First-principles data

Crystal & Space group & System & Functional & Result \\
\hline
C4H6N2O7SSr & P-1 & - & r²SCAN+rVV10 & hole mass (at 16° from [110]) 2.2 m_e; hole mass (at 2° from [1−10]) 2.7 m_e \\
Sc$_{8}$RhAg$_{2}$ & C2/m, no. 12 & - & DFT-r2SCAN & mean Bader charge (Sc) 1.23 e; mean Bader charge (Rh) -3.82 e; mean Bader charge (Ag) -3.02 e \\
Sr2Cu2ZnO2S2 & I4/mmm & holes & r²SCAN with spin–orbit coupling & Seebeck coefficient at 900 K (doping 1e+18 per cm³) 643 μV/K; Seebeck coefficient at 900 K (doping 1e+19 per cm³) 446 μV/K; Seebeck coefficient at 900 K (doping 1e+20 per cm³) 253 μV/K; Seebeck coefficient at 900 K (doping 1e+21 per cm³) 118 μV/K \\
La$_{2}$Pt$_{4}$AuP$_{3}$ & P-4m2, no. 115 & - & DFT-r2SCAN & states at Fermi level with spin-orbit coupling 0.49 per eV per atom \\